Computed values

tetragonal Ba4LaS5 (I4/m) by r²SCAN+rVV10 → bandwidth of hyperbolic dispersion 0.00 eV, mean imaginary part of the interband dielectric function from 800 to 2500 nm 0.63
Pb4PoS3 (Amm2) by r²SCAN+rVV10 → atomic volume 29.0 A^3/atom
HfSiO4 glass, Si-site Al, site-averaged, EF at VBM, μ from fcc Al and elemental Si by r2SCAN (remark: the same calculation in HSE06 failed its lab check; a learned potential made the glass) → formation energy of the defect with charge 0 1.86 eV, formation energy of the defect with charge -1 2.39 eV
monoclinic VMoSiO5 (C2/c) by r²SCAN+U → B0 183 GPa
VO2 (P4/ncc), (001) surface, ending in VO2 over VO2, from the bulk band edges by HSE06 → surface ionization potential 6.44 eV
orthorhombic LaZn2GaAl (Imm2), (001)-plane biaxial strain: -0.5% by r2SCAN → distance from Al to its farthest first-shell neighbor 2.605 Å, lattice strain perpendicular to the (001) planes 0.497 %
HgGaSbTe (R3m), interstitial Cl by a hydrogen-like model (on r²SCAN+rVV10's band mass) (remark: a hydrogen-like estimate) → EC − ED 0.00 eV, energy separation between the deepest defect level and the nearest band edge 0.00 eV
InSb(110) contacted by CoSi2(110) by r²SCAN+rVV10 with HSE06 band edges (remark: this method failed a lab check: a barrier's change between two metals on one substrate) → n-SBH -0.0741 eV, p-SBH 0.163 eV
monoclinic BaSrCa4P4 (C2/m) by PET-MAD-S 1.6 (machine-learned potential) → G_VRH 23.46 GPa, Young's modulus (Voigt–Reuss–Hill average) 58.99 GPa, maximum zone-centre phonon frequency ω_max of the modelled cell 271.3 1/cm, mixing energy relative to BaCa2P2 and SrCa2P2 in the P-3m1 structure 5.703 meV/atom, Hill-averaged Poisson ratio 0.257, speed of sound (longitudinal, polycrystalline) 5.029 km/s
tetragonal Sr2Sn3 (P4/mbm), tin-119 Mössbauer spectra by r2SCAN → average Mössbauer isomer shift (IS) referenced to CaSnO3 or SnO2 2.29 mm/s
BaCaAlF7 (P2/c) by r2SCAN → B0 69 GPa
antifluorite K2Se by r²SCAN+rVV10 → mass-specific isochoric heat capacity at 298 K 0.465 J g⁻¹ K⁻¹
orthorhombic Mg2InPN4 (Pmn21), N vacancy, 4b site (0.21, 0.82, 0.1) by r²SCAN with HSE06 band edges → acceptor ionization energy (-/0) 3.01 eV, (-/0) acceptor level below the conduction band 0.21 eV
orthorhombic La2RuPd (Amm2) by HISS → atomic volume 24.7 A^3/atom
triclinic Ca4MnN4 (P-1) by r2SCAN → C11 178 GPa, C12 71.2 GPa, C13 51.6 GPa, C22 175 GPa, C23 72.9 GPa, C33 132 GPa
monoclinic Au8Ga2Ge (C2/m) by r2SCAN → D(EF) with spin-orbit interaction 0.29 per eV per atom
monoclinic BaSr3Ag4Bi4 (P2/m), (10-1) face by r²SCAN+rVV10 → surface energy 0.74 J/m2
tetragonal Zr10MoBi5 (I422) by r2SCAN → real relative permittivity (n² − k²) at 633 nm 2.3, imaginary permittivity ε″ at 633 nm 19
tetragonal NbRu2Al3 (P4/mmm), +3.38% shear, axes [001] and [100] by WC → N(E) within ~0.2 eV of EF 0.741 states/eV per atom, elastic strain energy 6.209 meV/atom, shear stress σs 4.107 GPa
triclinic C13H13ClN4O (P-1) by r²SCAN+rVV10 → EFG tensor eigenvalue Vzz for O -18.0 ×10²¹ V/m², EFG asymmetry (O) 0.18, unsigned quadrupole coupling constant (QCC) of O 11.2 MHz, max. NQR freq. (O) 3.32 MHz, EFG tensor eigenvalue Vzz for Cl 34.4 ×10²¹ V/m², EFG asymmetry (Cl) 0.28
orthorhombic CaRuB4 (Cmmm) by r2SCAN → interband part of Im ε(ω) at a photon energy of 0.5 eV 11, interband part of Im ε(ω) at a photon energy of 0.75 eV 15, interband part of Im ε(ω) at a photon energy of 1 eV 9.8, interband part of Im ε(ω) at a photon energy of 1.25 eV 16, interband part of Im ε(ω) at a photon energy of 1.5 eV 17, interband part of Im ε(ω) at a photon energy of 2 eV 16
GeSbTeSe glass (atomic ratio Ge:Sb:Te:Se = 26:29:24:21) by r²SCAN+rVV10 (remark: a learned potential made the glass) → specific heat capacity in the harmonic approximation at 500 K 0.243 J g⁻¹ K⁻¹, specific heat capacity in the harmonic approximation at 600 K 0.244 J g⁻¹ K⁻¹
tetragonal W4Ir5Ga (P4/mmm) by r2SCAN → plasma energy 6.19 eV, root mean square (RMS) electron velocity on the Fermi surface 7.76 ×10⁵ m/s, λ × ρ0 10.5 ×10⁻¹⁶ Ω m², minimum plasma frequency 4.74 eV, largest intraband plasma frequency 6.80 eV, resistivity × MFP along the best axis 8.66 ×10⁻¹⁶ Ω m²
tetragonal TiNbN2 (I41/amd) by SevenNet-l3i5 (machine-learned potential) → enthalpy of formation -1.35 eV per atom
monoclinic K2Co(SeO3)2 (C2/m) by r²SCAN+U → energy above the convex hull 0.0 meV/atom, calculated density 3.98 g/cc
monoclinic EuYbI4 (P2/m) by r²SCAN+rVV10 → energy above the convex hull 8 meV/atom, E_coh 3.53 eV per atom, calculated density 5.59 g/cc, formation energy with SOC -1.752 eV per atom
cubic La3Pt3Bi4 (I-43d) by r²SCAN+rVV10 → shear elastic modulus 26.0 GPa, elastic modulus 70.8 GPa, Poisson's ratio σ 0.36, calculated density 11.6 g/cc, incompressibility K 84.0 GPa, universal anisotropy 0.02
tetragonal Sc2Mg3Zr (P4/mmm) by r2SCAN (remark: metallic, and in good metals electrons carry most of the heat) → bulk/shear modulus ratio 1.75, vl 5.78 km/s, speed of sound (transverse waves) 3.29 km/s, mean sound speed 3.65 km/s, Debye temperature (ΘD) 384 K, minimal lattice thermal conductivity (k_min) 0.86 W/mK
triclinic MgMoO4 (P-1), (111) face by r2SCAN → surface energy 0.77 J/m2
C12H11NO3S2 (P21) by r²SCAN+rVV10 → atomic volume 10.9 A^3/atom
monoclinic ZrTeS4 (C2/m), nanosheet, thickness of 3 layers by rVV10 → cleavage energy 0.38 J/m2
monoclinic Ba2Ca3Au2 (C2/m) by r2SCAN → energy above the convex hull 36 meV/atom, E_coh 2.96 eV per atom, calculated density 5.06 g/cc, formation energy with SOC -0.515 eV per atom